Computed values

r2SCAN predicts that orthorhombic Ge3Os2Ta4 (space group Amm2) has a net moment of 0.00 μB per atom.